Task: estimate the DFT (r2SCAN) result for the (210) Mg$_2$TiIr$_5$B$_2$ surface [No. 127] (Mg termination above Mg and TiIr$_3$).
Answer: E$_{vac}$ − E$_F$ 4.10 eV

Q: What does DFT (r2SCAN) give for the (100) NaCl-type PaAs surface?
A: The E$_{vac}$ − E$_F$ is 3.18 eV.